Calculated properties

r2SCAN+U+rVV10 and HSE06 predicts that NiBr2 [R-3m] has a wavenumber of the highest-lying longitudinal polar phonon of 237 cm-1. r2SCAN and HSE06 predicts that AgCuScF6 [C2/c] has a wavenumber of the highest-lying longitudinal polar phonon of 599 cm-1. r2SCAN meta-GGA predicts that KLiO [Cmce] has a wavenumber of the highest-lying longitudinal polar phonon of 694 cm-1. r2SCAN and r2SCAN+rVV10 predicts that MgCd3Te4 [Amm2] has a wavenumber of the highest-lying longitudinal polar phonon of 267 cm-1.